DFT results

Ca₂GaSi₃Zn₄ (space group P-4m2, #115) | DFT (r2SCAN) | Ga quadrupolar coupling magnitude 36.7 MHz | highest-frequency Ga NQR line 18.4 MHz
AtLaNa₂O₆ (space group R-3, #148) | DFT (r2SCAN) | La quadrupolar coupling magnitude 25.7 MHz | highest-frequency La NQR line 5.51 MHz | zz component of the At electric-field-gradient tensor in its principal axis system -1.37 ×10²¹ V/m² | astatine electric field gradient (EFG) asymmetry parameter 0.00 | zz component of the O electric-field-gradient tensor in its principal axis system 14.3 ×10²¹ V/m² | oxygen electric field gradient (EFG) asymmetry parameter 0.04
Cu₂MgZr (space group P6₃/mmc, #194) | DFT (r2SCAN) | Zr quadrupolar coupling magnitude 17.5 MHz | highest-frequency Zr NQR line 5.26 MHz | zz component of the Cu electric-field-gradient tensor in its principal axis system 0.83 ×10²¹ V/m² | copper electric field gradient (EFG) asymmetry parameter 0.00 | Cu quadrupolar coupling magnitude 4.42 MHz | highest-frequency Cu NQR line 2.21 MHz
CsLuZnTe2Se (space group Cmcm) | r2SCAN+rVV10 | Lu quadrupolar coupling magnitude 607 MHz | highest-frequency Lu NQR line 127 MHz | zz component of the Zn electric-field-gradient tensor in its principal axis system -2.67 ×10²¹ V/m² | zinc electric field gradient (EFG) asymmetry parameter 0.06 | Zn quadrupolar coupling magnitude 7.88 MHz | highest-frequency Zn NQR line 2.36 MHz